Simulation summary

Zr2Pt9Cu [P4/mmm] was studied in r2SCAN, where its avg. Bader charge (Zr) equals 1.95 e, its avg. Bader charge (Pt) equals -0.48 e and its avg. Bader charge (Cu) equals 0.45 e. Within r2SCAN, TaV2Mo8 [C2/m] is found to have an Im ε_inter at ħω = 3 eV of 23 and an Im ε_inter at ħω = 5 eV of 18. Within r2SCAN, Pd2AgGa2 [P4/mbm, #127] is found to have a reflectance dip wavelength of 660 nm and a reflectance R(λ_dip) of 47 %. the interface of AlAs1−xSbx (x = 0.9375) with AlxGa1−xSb (x = 0.6875) on a (001) AlAs0.0625Sb0.9375 substrate was studied in HSE06 with spin–orbit coupling, where its conduction-band offset (Al0.6875Ga0.3125Sb minus AlAs0.0625Sb0.9375) equals 0.030 eV, its valence-band offset (AlAs0.0625Sb0.9375 minus Al0.6875Ga0.3125Sb) equals -0.189 eV, its theoretical Eg(AlAs0.0625Sb0.9375) equals 1.524 eV and its theoretical Eg(Al0.6875Ga0.3125Sb) equals 1.365 eV.